First-principles data

Mg5Au2Bi2 (Cmce) by r2SCAN → absorption of a small sphere in water (400 to 700 nm) 13 μm²/μm³, absorption of a small sphere in water (700 to 1350 nm) 3.9 μm²/μm³
tetragonal Sr₂Pd₃CuSn₄ (P4̄m2, No. 115) by r2SCAN → absorption of a small sphere in water (400 to 700 nm) 35 μm²/μm³, absorption of a small sphere in water (700 to 1350 nm) 4.8 μm²/μm³
tetragonal ZrNi₄Al₈ (I4/mmm, No. 139) by r2SCAN → absorption of a small sphere in water (400 to 700 nm) 15 μm²/μm³, absorption of a small sphere in water (700 to 1350 nm) 5.5 μm²/μm³
hexagonal Hf₆IrSe₂ (P6̄2m, No. 189) by r2SCAN → absorption of a small sphere in water (400 to 700 nm) 13 μm²/μm³, absorption of a small sphere in water (700 to 1350 nm) 3.8 μm²/μm³
tetragonal CoNiCu (P4/nmm, No. 129) by r2SCAN → absorption of a small sphere in water (400 to 700 nm) 16 μm²/μm³, absorption of a small sphere in water (700 to 1350 nm) 3.3 μm²/μm³
orthorhombic SrCuZn₂Al (Imm2, No. 44) by r2SCAN → absorption of a small sphere in water (400 to 700 nm) 25 μm²/μm³, absorption of a small sphere in water (700 to 1350 nm) 3.9 μm²/μm³
hexagonal MgZr₆Bi₂ (P6̄2m, No. 189) by r2SCAN → absorption of a small sphere in water (400 to 700 nm) 15 μm²/μm³, absorption of a small sphere in water (700 to 1350 nm) 4.3 μm²/μm³
WNi2Ru (P4/mmm) by r2SCAN → absorption of a small sphere in water (400 to 700 nm) 8.1 μm²/μm³, absorption of a small sphere in water (700 to 1350 nm) 2.4 μm²/μm³
tetragonal PdCuZn₂ (P4/mmm, No. 123) by r2SCAN → absorption of a small sphere in water (400 to 700 nm) 31 μm²/μm³, absorption of a small sphere in water (700 to 1350 nm) 1.6 μm²/μm³
cubic ScRuRhSb (F4̄3m, No. 216) by r2SCAN → absorption of a small sphere in water (400 to 700 nm) 9.5 μm²/μm³, absorption of a small sphere in water (700 to 1350 nm) 3.3 μm²/μm³
orthorhombic La₂YAu (Imm2, No. 44) by r2SCAN → absorption of a small sphere in water (400 to 700 nm) 20 μm²/μm³, absorption of a small sphere in water (700 to 1350 nm) 5.4 μm²/μm³
tetragonal MgPd₄Cu₃ (P4/mmm, No. 123) by r2SCAN → absorption of a small sphere in water (400 to 700 nm) 20 μm²/μm³, absorption of a small sphere in water (700 to 1350 nm) 4.8 μm²/μm³